DFT results

Crystal	Space group	Theory	Drude plasma frequency [eV]	RMS Fermi velocity [×10⁵ m/s]	Interconnect figure of merit ρλ [×10⁻¹⁶ Ω m²]	ωp,min [eV]	Drude plasma energy (maximum over directions) [eV]	ρλ product along the best axis [×10⁻¹⁶ Ω m²]
HfRuPtAl	I-4m2	r2SCAN	4.94	8.53	17.2	1.00	8.45	5.91
La2IrAuZn4	Amm2	r2SCAN	3.47	4.31	18.9	2.85	4.10	14.6